Calculated properties

AlGa$_3$P$_2$As$_2$ (Cm, monoclinic); PET-MAD-S 1.6+D3(BJ) (machine-learned potential); unit cell volume 339.6 Å³; number of formula units Z 2
cubic Laves phase LuIr$_2$; rMS-RPBEl; unit cell volume 412.7 Å³; number of formula units Z 8
Na$_2$BaO$_2$ (P$\bar{3}$m1, trigonal); r2SCAN; unit cell volume 84.10 Å³; number of formula units Z 1
Ag$_4$Ba$_2$SrCaBi$_4$ (C2/m, monoclinic); r2SCAN; cell volume 741.9 Å³; number of formula units Z 2
CdIn$_2$SiO$_6$ (R3, rhombohedral); r2SCAN; unit cell volume (hexagonal axes, 60 atoms) 671.4 Å³; volume per atom 11.19 Å³
Ga$_3$Zr$_8$Si$_5$Te$_8$ (P$\bar{4}$m2, tetragonal); PBEsol; volume of the conventional unit cell (Z = 1) 493.4 Å³; volume per atom 20.56 Å³
CaCu$_2$O$_4$ (I4$_1$/a, tetragonal); r2SCAN; cell volume 305.8 Å³; number of formula units Z 4
TiTa$_2$ (I4/mmm, tetragonal); r2SCAN; volume of the conventional unit cell 106.4 Å³; number of atoms in the cell 6; volume per atom 17.74 Å³